Computed values

Formula; Space group; Theory; Birefringence at 193 nm on HSE06's bands; Refractive index at 193 nm on HSE06's bands
CuFeO3; R-3; HSE06 hybrid DFT; 0.073; 1.70